Task: estimate the optB86b-vdW result for Pb3CdSTe3 (Amm2) (remark: doubtful: it includes the strain energy of another functional's geometry).
Answer: energy of formation -0.4 eV/atom